Computed values

Calculations on holes in wurtzite zinc(II) oxide with HSE06+SOC yield a Seebeck coefficient at 300 K (doping 1e+18 per cm³) of 633 μV/K, a Seebeck coefficient at 300 K (doping 1e+19 per cm³) of 435 μV/K, a Seebeck coefficient at 300 K (doping 1e+20 per cm³) of 244 μV/K and a Seebeck coefficient at 300 K (doping 1e+21 per cm³) of 98 μV/K.
With r²SCAN+SOC, we obtain for holes in OII-hafnia a Seebeck coefficient at 300 K (doping 1e+18 per cm³) of 612 μV/K, a Seebeck coefficient at 300 K (doping 1e+19 per cm³) of 418 μV/K, a Seebeck coefficient at 300 K (doping 1e+20 per cm³) of 247 μV/K and a Seebeck coefficient at 300 K (doping 1e+21 per cm³) of 132 μV/K.